| Compound | Symmetry | System | Method | Result |
|---|---|---|---|---|
| ordered W0.5Mo0.5S2 | P-6m2 | - | HSE06+SOC | intrinsic Seebeck coefficient at 900 K with DOS scattering 431 μV/K |
| orthorhombic Sb2Se3 | - | - | r2SCAN+rVV10 | average atomic basin volume of antimony from Bader analysis 26.5 Å^3; average atomic basin volume of selenium from Bader analysis 32.1 Å^3 |
| HgMgLi2I6 | R3 | - | r2SCAN+rVV10 shifted to the HSE06 gap | RI at 589 nm (polarization ⊥ c) 2.35; index of refraction along c at a wavelength of 589 nm 2.08 |
| rock-salt NdTe (100)/hexagonal BeO (10-10) | - | - | r2SCAN+rVV10 | minimum interfacial distance 2.54 angstrom; interface dipole 0.682 eV |
| Al4IrGe (1 1 2) surface | I41/amd | outermost layer Al, subsurface Al and IrGe | r2SCAN meta-GGA | outward relaxation of surface Al atoms relative to the slab center -0.20 angstrom |
| Zr2CuAcN4 | Cmcm | - | HSE06 hybrid DFT | computed smallest direct gap 0.88 eV; bandgap calculated with spin–orbit coupling (SOC) 0.83 eV; computed smallest same-k valence-to-conduction gap with SOC 0.87 eV |
| Mn6FeCo5 | Immm | - | r2SCAN meta-GGA | mass density 7.94 g/cc; formation energy ΔE_cp relative to the most competing phases 132 meV per atom; energy of cohesion 4.06 eV per atom; N(E_F) 0.56 per eV per atom |
| TiPt3 deposited on diamond (100) | - | - | r2SCAN meta-GGA | interfacial energy γ 4.09 J/m^2 |